Calculated properties

Crystal & Space group & Case & Method & Remark & Result & expt. \\
\hline
2H-CuInO$_{2}$ & - & F substitutional on O (F$_\text{O}$) & HSE06 & - & (+1/0) level relative to the valence band maximum 1.58 eV; (+1/0) level's depth below the conduction band minimum 0.10 eV & - \\
monoclinic I$_{4}$PbSr & P2/m & - & r2SCAN+rVV10 & - & Pb 6s orbital occupancy per atom 2.0; mean energy of the filled lead 6s states measured from the valence band edge -6.70 eV; Pb 6p orbital occupancy per atom 1.6; I 5p orbital occupancy per atom 5.5; mean energy of the filled iodine 5p states measured from the valence band edge -1.31 eV & - \\
trigonal O$_{8}$RbSe$_{2}$Y & P-3 & - & r2SCAN+SOC & - & valence-band spin splitting Δ$_{v}$ 0.00 meV; spin-splitting coefficient α$_{VB}$ 0.00 eV Å; CB spin splitting 0.00 meV; spin-splitting strength α in the conduction band 0.00 eV Å & - \\
orthorhombic Ca$_{3}$Mn$_{2}$N$_{4}$ & Pnna & - & r2SCAN & - & energy above the convex hull 19 meV atom⁻¹; cohesive energy per atom 4.48 eV atom⁻¹; crystal density 3.87 g cm⁻³ & - \\
monoclinic GaInO$_{4}$Zn & P2/m & defect pair of a Hf substitutional on In and H at an interstitial site (Hf$_\text{In}$–H$_\text{i}$), modeled as an ordered alloy & HSE06 & - & binding energy E$_{b}$ for Fermi energy at the valence band edge (energy released on pairing) -0.04 eV; binding energy E$_{b}$ for Fermi energy at mid-gap (energy released on pairing) -0.04 eV; binding energy E$_{b}$ for Fermi energy at the conduction band edge (energy released on pairing) -0.04 eV; binding energy E$_{b}$ for neutral defects (energy released on pairing) -0.04 eV & - \\
triclinic F$_{8}$Hg$_{2}$Rh & P-1 & - & r2SCAN & - & rhodium site moment 0.57 Bohr magnetons & - \\
hexagonal O$_{2}$Sc$_{2}$Se & P6$_{3}$/mmc & p-type transport & HSE06+SOC & - & absolute Seebeck coefficient S(T = 300 K) at doping level N = 1e+18 cm⁻³ 457 μV K⁻¹; absolute Seebeck coefficient S(T = 300 K) at doping level N = 1e+19 cm⁻³ 264 μV K⁻¹; absolute Seebeck coefficient S(T = 300 K) at doping level N = 1e+20 cm⁻³ 106 μV K⁻¹; absolute Seebeck coefficient S(T = 300 K) at doping level N = 1e+21 cm⁻³ 38 μV K⁻¹ & - \\
tetragonal FeTi$_{4}$Zn & P4/mmm & - & AM05 & - & density of electronic states g(E) within roughly 0.4 eV on either side of the Fermi level 0.840 states/eV per atom & - \\
Yb2(C2O4)(HPO3)2·4H2O & P-1 & - & r2SCAN & - & calculated band-gap energy 0.9 eV & - \\
monoclinic C$_{2}$KO$_{6}$Rb$_{2}$ & C2/m & - & r2SCAN & - & mean Bader charge on rubidium atoms 0.89 e; mean Bader charge on potassium atoms 0.88 e; mean Bader charge on carbon atoms 2.38 e; mean Bader charge on oxygen atoms -1.24 e & - \\
orthorhombic BiSc$_{4}$Se$_{3}$ & Pmmm & - & PBEsol+SOC & - & density of electronic states g(E) within roughly 0.2 eV on either side of the Fermi level 0.583 states/eV per atom & - \\
In2TeSe & I41/amd & - & r2SCAN+rVV10 & - & interband contribution to ε$_{2}$ at 3 eV 24; interband contribution to ε$_{2}$ at 5 eV 7.7 & - \\
V3Pd & Pm-3m & - & PET-OMat-S (machine-learned potential) & - & second-order elastic constant C$_{11}$ 155.2 GPa; second-order elastic constant C$_{12}$ 180.0 GPa; second-order elastic constant C$_{44}$ 47.10 GPa & - \\
monoclinic CrP$_{2}$S$_{7}$Tl & C2 & - & HSE06 & - & calculated minimum vertical gap between the valence and conduction bands 2.91 eV; calculated band gap with SOC 2.87 eV & - \\
β-O$_{3}$U & P2$_{1}$ & - & MACE-MPA-0 (a learned potential that was trained on PBE), at its own relaxed structure and not DFT's & in space group P2_1/m & E$_{form}$ -2.9 eV atom⁻¹ & formation enthalpy = -1220 kJ/mol (β) \\
tetragonal Co$_{2}$Fe$_{4}$MnNi & I4/mmm & - & rMS-RPBEl & - & net spin moment 2.2 μ_B/atom & - \\
orthorhombic Ge$_{2}$Hf$_{3}$Pd$_{4}$Si$_{2}$ & Immm & - & r2SCAN & - & absorption cross section per particle volume (C$_{abs}$/V) for a small sphere immersed in water, 400 to 700 nm 12 μm²/μm³; absorption cross section per particle volume (C$_{abs}$/V) for a small sphere immersed in water, 700 to 1350 nm 4.5 μm²/μm³ & - \\
monoclinic BiSb$_{3}$Te$_{6}$ & Cm & - & HSE06+SOC & - & intrinsic electrical conductivity divided by the relaxation time at room temperature 0.17 ×10¹⁸ per Ω m s; intrinsic electrical conductivity divided by the relaxation time at 600 K 1.9 ×10¹⁸ per Ω m s; intrinsic electrical conductivity divided by the relaxation time at 900 K 5.0 ×10¹⁸ per Ω m s & - \\
tetragonal Ag$_{4}$RuY$_{5}$ & P4/mmm & - & r2SCAN & - & D(E$_{F}$) 0.62 per eV per atom & - \\
film of TiW(110) [Fd-3m] [bcc (110)] on ScSi(111) [Cmcm] & - & - & r2SCAN+rVV10 & - & work of separation per unit area 3.72 J m-2; shortest nearest-neighbor distance across the interface 2.55 Å; work function of TiW minus that of ScSi 0.58 eV & - \\
orthorhombic GaNb$_{5}$ & Cmmm & - & HSE06 & - & calculated band-gap energy 0.0 eV & - \\
Zr3Pd4Bi2Sb2 & I-42m & - & r2SCAN & - & modulus of the antimony nuclear quadrupole coupling e²Qq/h 111 MHz; highest nuclear quadrupole resonance frequency of antimony 33.2 MHz & - \\
Y3CO & C2/m & - & r2SCAN & - & E$_{form}$ -1.5 eV atom⁻¹ & - \\
orthorhombic Cu$_{3}$Ni & Cmmm & - & r2SCAN & - & thermal pressure coefficient along the a axis at room temperature 7.0 MPa/K; ∂P$_{b}$/∂T at constant strain at room temperature 7.1 MPa/K; temperature derivative of thermal pressure in the c direction at room temperature 7.0 MPa/K & - \\
ZnNiFe4O8 & R3m & - & HSE06 & - & electronic contribution to the dielectric constant 5.02; n 2.24; n$_{max}$ − n$_{min}$ 0.067; reflectance in the transparent region below the gap 0.146; high-frequency polarizability α$_{∞}$ 20.3 Å³ per formula unit & - \\
beta-HNSr & - & H self-interstitial (H$_\text{i}$), at the chemical potential limit most favorable to the defect & r2SCAN with HSE06 band edges & further charges may be stable & defect formation energy at mid-gap 0.63 eV & - \\
orthorhombic GeHfO$_{4}$ & Cmmm & +3% biaxial strain in (001), no Poisson relaxation & r2SCAN & - & softest optical mode frequency at q = 0 (negative if unstable) 140.2 cm⁻¹ & - \\
hexagonal Co$_{2}$In$_{3}$Zr$_{3}$ & P-62m & - & r2SCAN & - & volume scaling exponent of the magnetic moment 1.76; bulk modulus −V(∂P/∂V) 114 GPa & - \\
langasite-type Ga$_{3}$O$_{14}$Si$_{2}$Sr$_{3}$Ta & - & temp. 300 K & r2SCAN & - & median mean free path of heat-carrying phonons 12 nm; median phonon group velocity (heat-carrying modes) 2.5 km/s; median relaxation time τ of the heat carriers 6.0 ps & - \\
tetragonal LiO$_{4}$OsRb & I-4 & - & HSE06 & - & calculated minimum vertical gap between the valence and conduction bands 2.58 eV; calculated band gap with SOC 2.42 eV; calculated minimum direct band gap with spin-orbit coupling 2.45 eV & - \\
hexagonal Cu$_{2}$Ge$_{2}$YZr & P-6m2 & - & PET-MAD-S 1.6 (machine-learned potential) & - & Hill shear modulus 58.79 GPa; VRH Young's modulus 150.4 GPa; second-order elastic constant C$_{11}$ 210.3 GPa; second-order elastic constant C$_{12}$ 79.11 GPa; second-order elastic constant C$_{13}$ 81.33 GPa; second-order elastic constant C$_{33}$ 138.6 GPa & - \\
rhombohedral As$_{2}$Se$_{2}$Te & R3m & - & r2SCAN+rVV10 & - & VB1–VB2 splitting 0.26 eV & - \\